[DFT-PBEsol] rhombohedral Ga2Au2Ni3 (space group R-3m): unit cell volume (hexagonal axes) = 287.3 Å³, number of formula units Z = 3
[r²SCAN+rVV10] orthorhombic Al6Ir5 (space group Immm): volume of the conventional unit cell (22 atoms) = 311.8 Å³
[DFT (r2SCAN)] orthorhombic PtCs2As2 (space group Cmcm): volume of the unit cell (20 atoms) = 689.2 Å³
[GFN1-xTB (tight binding)] rhombohedral Ga4In3P4As3 (space group R3m): volume of the unit cell (hexagonal axes, 42 atoms) = 1020 Å³, volume per atom = 24.29 Å³
[r²SCAN+rVV10] monoclinic Ru2HfSe6 (space group Pm): volume of the unit cell (Z = 8) = 1465 Å³
[DFT (r2SCAN)] rhombohedral Nb3U (space group R-3m): cell volume (hexagonal axes) = 450.5 Å³, number of formula units Z = 6
[PET-OMAD-S (machine-learned potential)] tetragonal Ga2CdSc3 (space group P4/mmm): volume of the unit cell = 114.6 Å³, number of atoms in the cell = 6, volume per atom = 19.09 Å³
[DFT-PBEsol] CdZnSi2O6 (space group C2/c): unit cell volume (40 atoms) = 452.9 Å³, volume per atom = 11.32 Å³
[r²SCAN+rVV10] triclinic ZrLiHTeO6 (space group P1): volume of the conventional unit cell (Z = 1) = 106.6 Å³
[DFT-PBE] MgNi6Si6 (space group P6/mmm): conventional cell volume (Z = 1) = 158.9 Å³
[DFT-PBEsol] cubic platinum monogermanide (PtGe) (space group P2_13): conventional cell volume = 128.5 Å³, number of formula units Z = 4
[SevenNet-l3i5 (machine-learned potential)] cubic AlTa3C (space group Pm-3m): cell volume V = 77.39 Å³, number of atoms in the cell = 5
[PET-MAD-S 1.6 (machine-learned potential)] monoclinic MgHgCd3Te5 (space group Cm): cell volume (20 atoms) = 699.4 Å³, volume per atom = 34.97 Å³
[r²SCAN+rVV10] tetragonal PbEuSr2O (space group P4/mmm): unit cell volume (5 atoms) = 132.9 Å³, volume per atom = 26.59 Å³
[PET-MAD-S 1.6 (machine-learned potential)] orthorhombic Pd3Rb2Te4 (space group Fddd): volume of the unit cell = 2317 Å³, number of atoms in the cell = 72
[PBE0] triclinic Al7InYLu7O24 (space group P-1): unit cell volume (80 atoms) = 829.6 Å³